MgCu4Zn8 (I4/m) was studied in r²SCAN, where its unscreened plasma energy of the conduction electrons equals 7.96 eV, its energy of the lowest plasmon mode equals 12.88 eV, its plasmonic quality factor −ε_1/ε_2 at 633 nm equals 0.28, its opaque-surface solar absorptance α_sol equals 26 %, its daylight transmittance of a 10 nm film equals 14 % and its spectral width of the hyperbolic regime equals 0.00 eV.
half-Heusler CdLiAs (F-43m) was studied in r²SCAN, where its valence-band separation E_v1 − E_v2 equals 0.00 eV.
CsNa4Ag3F12 (Im-3) was studied in r²SCAN, where its calculated energy gap E_g in the insulating spin channel equals 2.24 eV.
Within r²SCAN, tetragonal Sn6Ni4Mg (I-42m) is found to have a L* (CIELAB colour) of 79, an a* (CIELAB colour) of -1, a b* coordinate in CIELAB colour space of 3 and a C*_ab of 3.
rhombohedral AuPd2V (R-3m) was studied in rev-vdW-DF2, where its calculated band-gap energy equals 0.00 eV.
Within r2SCAN+rVV10 with HSE06 band edges, a Sb substitutional on Sn in tetragonal SnZn2Se4 (I-4) is found to have a (0/1+) donor level above the valence band of 1.01 eV, a (0/1+) donor level below the conduction band of 0.76 eV, a (1−/0) acceptor level above the valence band of 1.41 eV and a (1−/0) acceptor level below the conduction band of 0.36 eV.
cubic Sn2Sc6ON (Fm-3m) was studied in r²SCAN, where its 2p orbital population per O atom (occupied states) equals 5.0, its occupied O 2p band centre relative to E_F equals -7.08 eV, its 2p orbital population per N atom (occupied states) equals 4.2 and its occupied N 2p band centre relative to E_F equals -4.98 eV.
monoclinic cobalt fluoroborate (C2/c) was studied in r2SCAN+U+rVV10, where its opposite-spin valence band edge below the VBM equals 0.89 eV and its E_CBM(opposite spin) − E_CBM equals 2.16 eV.
orthorhombic Rh3V (Pmmn) was studied in r²SCAN, where its density of states at the Fermi energy equals 0.85 per eV per atom.
Within B3LYP, cubic SnZrNi2 (Fm-3m) is found to have a length of lattice vector a of 6.337 Å. Experimentally, SnZrNi2 (Fm-3m) has a = 6.27 Å (MnCu2Al type (Heusler), X-ray powder diffraction).
Within r²SCAN, CdZnO2 (Pna21) is found to have a dν/dP of the highest-wavenumber mode of 6.2 cm-1/GPa, a γ_i of the highest-frequency mode of 1.48, a minimum mode Grüneisen parameter γ_min (ω ≥ 50 cm-1) of -3.0 and an elastic bulk modulus of 127 GPa.
Within r2SCANh, B3 beryllium monosulfide is found to have a ΔH_f of -1.25 eV atom⁻¹. In experiments on it, the formation enthalpy is -55.8 kcal/mol (298 K).
Ag5SiO4 (Pnnm) was studied in r²SCAN, where its volume per atom equals 14.2 Å³ per atom.
rhombohedral SnAs2S6 (R3) was studied in r2SCAN+rVV10, where its shear modulus equals 15 GPa and its Young's modulus (Y) equals 37 GPa.
TlErF4 (Cmcm) was studied in HSE (remark: 4f levels left out), where its calculated minimum vertical gap between the valence and conduction bands equals 5.72 eV, its calculated band-gap energy (incl. SOC) equals 5.29 eV and its calculated direct gap E_g,dir with spin-orbit coupling included equals 5.60 eV.
monoclinic indium orthoniobate (C2/m) (at 600 K) was studied in r²SCAN, where its cutoff frequency for 50% of the phonon heat transport equals 61 cm⁻¹ and its cutoff frequency for 90% of the phonon heat transport equals 362 cm⁻¹.